Calculated properties

formula	space group	functional	result
Cs₂TiN₂	Ibam	DFT-r2SCAN	cell volume per atom 25.3 Å3/atom
YSiH	I4₁/amd	DFT-r2SCAN	cell volume per atom 15.0 Å3/atom
Na₂Ca₆N₃	R3̄m	DFT-r2SCAN	magnetic moment per atom 0.00 μB/atom
SrAl4	I4/mmm	DFT-r2SCAN	lowest optical-branch frequency at the BZ center (negative for an imaginary mode) 70.01 cm⁻¹; basal-plane ρ_e-ph at 300 K 16.71 μΩ cm; phonon-limited resistivity along the c axis at 300 K 60.48 μΩ cm; electron-phonon coupling constant λ 0.358; electronic MFP λ_e (T = 300 K) 10.88 nm